{"compound": "Pd2Si2Th", "space_group": "No. 139", "system": "(112) face, sites: 2", "method": "the study of adsorption in the RPA (on RPBE's orbitals and structures)", "RPA site-preference energy of CO (top minus best other site) [eV]": -0.03}